Simulation summary

Li$_3$SrCuS$_3$ (#160)
functional: AFQMC on cohesion (against r2SCAN)
auxiliary-field quantum Monte Carlo correction to the cohesive energy: -0.01 eV per atom

Tl2ZrSe3 (P21/m)
functional: r2SCAN+rVV10 and r2SCAN
dimensionless Fröhlich coupling strength for electrons: 1.73
polaron binding energy E$_{pol}$ (electron): 35 meV
e⁻ polaron eff. mass: 1.2 m_e
hole polaron coupling constant (Froehlich alpha): 1.07
binding energy E$_{pol}$ of a hole polaron: 22 meV
polaron mass for holes: 0.41 m_e

Zr$_5$Si$_3$ deposited on Si(001), with interfacial Ti
functional: r²SCAN
energy per unit interface area: 0.67 J/m²

In$_5$Se$_5$Br (#31)
functional: r2SCAN+rVV10
CBM effective mass: 0.47 m_e

YCuOSe (#129)
functional: HSE06
calculated band gap: 2.4 eV
measured: optical gap 2.58 eV (polycrystal, bulk)

AlNb3(PO4)6 (R3)
functional: r²SCAN
B/G ratio: 1.95
compressional wave velocity: 7.00 km s⁻¹
transverse sound velocity: 3.86 km s⁻¹
average sound velocity: 4.30 km s⁻¹
Debye temp.: 534 K
κ$_L$,min: 1.4 W m⁻¹ K⁻¹

RbK2GaI4 (P2/m)
functional: r2SCAN+rVV10
nearest-neighbour Ga–I distance: 3.40 Å
nearest-neighbour K–I distance: 3.43 Å
nearest-neighbour Rb–I distance: 3.55 Å

Mg$_2$Al$_2$Se$_5$ (#164), T = 300 K
functional: r2SCAN+rVV10
ω at 50% κ$_{ph}$ accumulation (100 nm grains): 79 cm⁻¹
ω at 90% κ$_{ph}$ accumulation (100 nm grains): 125 cm⁻¹

RhTeS2 (R-3m)
functional: r²SCAN
S quadrupolar coupling constant C$_Q$ (absolute value): 5.86 MHz
max. NQR freq. (S): 2.93 MHz

β-NaFeO2-type CdGeN$_2$, Fe$_{\mathrm{Ge}}$
functional: r2SCAN with HSE06 band edges
remark: further charges may be stable
ZPL energy for electron capture by the +2 charge state: 1.42 eV
lattice reorganization energy λ (e⁻ capture, initial q = +2): 0.27 eV
avg. phonon energy (e⁻ capture at q = +2): 75 meV
HR factor S, lower limit (e⁻ capture, charge state +2): 3.7
classical barrier for nonradiative electron capture in the +2 charge state: 1.19 eV
emission peak energy for radiative electron capture in charge state +2: 1.14 eV

OsO$_3$F$_2$ (#14)
functional: r2SCAN+rVV10
rms displacement of F along the a axis at 298 K: 0.129 Å
F rms displacement from equilibrium along b, ⟨u_b²⟩^(1/2), at 298 K: 0.136 Å
rms thermal displacement of F atoms parallel to c at 298 K: 0.125 Å

Fr$_2$AgBiCl$_6$ (#225)
functional: r2SCAN+D3(BJ)-ATM
mean high-frequency relative permittivity: 3.901
n$_∞$ (orientational average): 1.975
birefringence n$_∥$ − n$_⊥$ relative to the optic axis: 0.000